DFT results

SnGe4C (P3m1, no. 156) by PET-MAD-S 1.6 (machine-learned potential) → volume of the unit cell 126.1 Å³, number of formula units Z 1
TiRu3CN3 (P3m1, no. 156) by r²SCAN → volume of the unit cell (Z = 1) 82.01 Å³
Rh2CdIn (Fm-3m, no. 225) by r²SCAN → volume of the unit cell (16 atoms) 260.5 Å³, volume per atom 16.28 Å³
CsKRb2Ca4As4 (I4mm, no. 107) by HSE → volume of the unit cell 850.1 Å³, number of atoms in the cell 24, volume per atom 35.42 Å³
hcp Y (P63/mmc) by r2SCAN+rVV10 → volume of the unit cell 66.12 Å³, number of atoms in the cell 2
ScCoGe (P-62m, no. 189) by r²SCAN → volume of the unit cell 140.5 Å³, number of formula units Z 3
Ga2TeS (Cm, no. 8) by vdW-DF2 → volume of the unit cell (8 atoms) 244.0 Å³
HfPt2Cu (P4/mmm) by r²SCAN → volume of the unit cell (4 atoms) 62.11 Å³, volume per atom 15.53 Å³
KPt2B2H (P4/mmm, no. 123) by r²SCAN → volume of the unit cell (Z = 2) 186.0 Å³
CuAu-ordered GaAlAs2 (P-4m2, no. 115) by PET-OMAD-S (machine-learned potential) → volume of the unit cell (4 atoms) 91.35 Å³
PbZn3Se2Te2 (R3m, no. 160) by r²SCAN → volume of the unit cell (hexagonal axes, Z = 3) 692.6 Å³
triuranium silicide (I4/mcm, no. 140) by HSE → volume of the unit cell (Z = 4) 311.0 Å³, volume per atom 19.44 Å³